* FeRh$_2$Se$_4$ (space group C2/m), (20-1) surface, Se-terminated, with Rh, Se and Fe beneath: DFT-r2SCAN atom-projected moment m of the Fe atoms closest to the surface 3.24 μ_B
* CsHI$_2$ (space group I4/mcm): DFT-HSE06 theoretical VBM–CBM gap 4.79 eV
* ordered Mg$_{0.5}$Cd$_{0.5}$Te (space group Cm), lithium replacing cadmium, 2a site at (0.5, 0, 0.5): r²SCAN+rVV10 with HSE06 band edges (remark: further charges may be stable) acceptor level (0/-) above E$_v$ 0.25 eV, acceptor level (0/-) below E$_c$ 2.14 eV
* ordered Ag$_2$Sn$_{0.5}$Ge$_{0.5}$SeTe$_2$ (space group Cm): DFT-r2SCAN enthalpy of formation -0.16 eV per atom
* HfIrSn (space group P-62m): DFT-r2SCAN unscreened Drude plasma energy 2.96 eV, lowest bare plasma energy over all polarisations 0.85 eV, energy of the lowest-lying plasmon 17.92 eV, solar-weighted absorptance of an optically thick sample 51 %, daylight transmittance of a 10 nm film 20 %, bandwidth of hyperbolic dispersion 0.49 eV
* Li$_2$Ni$_{19}$Si$_6$O$_{32}$ (space group C2/m): DFT-r2SCAN shear modulus 104 GPa, elastic modulus 266 GPa
* Ta$_3$Rh$_5$ (space group Cmmm), (010) plane strained biaxially by +2.4%: DFT-PBEsol density of states within about 0.2 eV of the Fermi energy 0.895 states/eV per atom, strain energy E$_s$ 18.62 meV/atom, mean in-plane stress (negative in compression) 7.794 GPa
* Ta2Zn4N (space group P63/mmc): DFT-r2SCAN volume per atom 14.1 A^3/atom
* C14H12Cl6Si2 (space group P-1): r²SCAN+rVV10 hull distance 112 meV/atom, atomization energy per atom 4.86 eV per atom, density 1.69 g/cm3
* V$_3$Ga$_2$N (space group P4$_1$32): DFT-r2SCAN shear modulus 122 GPa, elastic modulus 309 GPa
* Mg$_2$TeCl$_2$ (space group P-3m1): r²SCAN+rVV10 enthalpy of formation -1.63 eV per atom
* CuSbSn (space group P4/nmm): BEEF-vdW (remark: doubtful) density of states within about 0.2 eV of the Fermi energy 0.332 states/eV per atom
* GdAuOS (space group P2221): DFT-r2SCAN volume per atom 21.9 A^3/atom
* V$_3$GaO$_8$ (space group Cm), [010] axis strained uniaxially by -3.6%: r²SCAN+D3(BJ) volume per atom 11.1 A^3/atom
* Sr$_2$MgBiSb (space group Cmc2$_1$), conduction electrons: r²SCAN with spin–orbit coupling (remark: The undoped crystal's own electrons and holes change the coefficient by 10 μV/K or more up to 10¹⁸ per cm³ at 900 K, and the second set's often at heavier doping and lower temperature too. Those values hang on the gap, and on giving electrons and holes the same relaxation time. r2SCAN usually makes a gap too narrow. HSE06 gives these bands a gap of 0.88 eV) maximum PF/τ at 300 K with a Seebeck coefficient of at least 100 μV/K in magnitude 3.7 ×10¹⁰ W/(m K² s), maximum PF/τ at 600 K with a Seebeck coefficient of at least 100 μV/K in magnitude 9.9 ×10¹⁰ W/(m K² s), maximum PF/τ at 900 K with a Seebeck coefficient of at least 100 μV/K in magnitude 22 ×10¹⁰ W/(m K² s)
* praseodymium metaborate (space group C2/c): DFT-HSE06 (remark: 4f levels left out) theoretical VBM–CBM gap 7.33 eV
* hafnia (space group P4$_2$/nmc): B1WC theoretical VBM–CBM gap 6.15 eV [lab value: HfO2 (phase not stated): band gap = 6.0 eV]
* SrBiSb (space group Cmcm): r²SCAN+rVV10 worst-axis resistivity scaling figure of merit ρ$_0$ × λ 143 ×10⁻¹⁶ Ω m²
* LiScCo$_2$Pd$_2$Sn$_2$ (space group P4mm), double counting: fixed, bands: pbesol, kelvin: 600: PBEsol+DMFT at 600 K with a fixed double counting spectral weight on magnetic ions normalised to the total at the poorer edge of the DMFT energy gap, assigned 0 if there is no gap or a broad band sets it 0.00 %
* MnCo$_3$ (space group I4/mmm): DFT-r2SCAN σ$_{abs}$/V for a small spherical nanoparticle in water at λ = 400–700 nm 16 μm²/μm³, σ$_{abs}$/V for a small spherical nanoparticle in water at λ = 700–1350 nm 4.6 μm²/μm³
* LuSc$_2$S$_4$ (space group C2/m): DFT-PBEsol volume per atom 20.1 A^3/atom
* AgPb$_2$MnCl$_8$ (space group P2/m): r²SCAN+U+rVV10 principal EFG component V$_{zz}$ at the Ag site 3.70 ×10²¹ V/m², EFG asymmetry parameter η at the Ag site 0.47, principal EFG component V$_{zz}$ at the Pb site 2.32 ×10²¹ V/m², EFG asymmetry parameter η at the Pb site 0.06, principal EFG component V$_{zz}$ at the Mn site 1.01 ×10²¹ V/m², EFG asymmetry parameter η at the Mn site 0.79
* AgMo$_2$O$_2$(PO$_4$)(P$_2$O$_7$) (space group P2$_1$/c): r²SCAN+U hole effective mass at 5 degrees from the crystallographic a direction 1.4 m0, hole effective mass at 5° from the c* axis 9.6 m0
* Sc3ZrN4 (space group Cmmm): DFT-r2SCAN bulk modulus K 226 GPa
* Ir2S3 (space group R-3c): DFT-r2SCAN electronic contribution to the dielectric constant 16.1, lattice contribution to the static dielectric constant 0.75, RI 4.02, birefringence 0.092, sub-gap reflectivity R 0.362, high-frequency polarizability α$_∞$ 16.3 Å³ per formula unit
* Ir$_2$Si (space group Pnma): optB88-vdW density of states within about 0.4 eV of the Fermi energy 0.492 states/eV per atom
* NbW$_2$Pd$_3$ (space group P4/mmm): DFT-PBEsol volume per atom 15.1 A^3/atom
* K5PtAuO2 (space group P4/mmm), neutral K vacancy (14-fold site), 36-atom cell: DFT-r2SCAN theoretical HOMO-LUMO gap 0.000 eV
* Ta3Nb3Ir2 (space group R32): DFT-r2SCAN principal EFG component V$_{zz}$ at the Ta site 15.2 ×10²¹ V/m², EFG asymmetry parameter η at the Ta site 0.00, abs(C$_Q$) for Ta 1166 MHz, position of the highest-frequency peak in the tantalum NQR spectrum 250 MHz, principal EFG component V$_{zz}$ at the Nb site 7.80 ×10²¹ V/m², EFG asymmetry parameter η at the Nb site 0.00
* Rb$_2$Np$_2$S$_5$ (space group Cmce): r²SCAN+rVV10 average Bader volume of Rb 27.4 Å3, average Bader volume of Np 18.5 Å3, average Bader volume of S 27.9 Å3
* CaRh$_4$O$_8$ (space group R-3m): DFT-r2SCAN shear modulus 54.0 GPa, elastic modulus 136 GPa, Poisson's ratio 0.26, density 5.63 g/cm3, incompressibility K 72.1 GPa, A$_U$ 3.2
* ordered CuGe$_{0.75}$Si$_{0.25}$O$_3$ (space group Pmm2): r²SCAN+U+rVV10 hull distance 46 meV/atom, density 4.98 g/cm3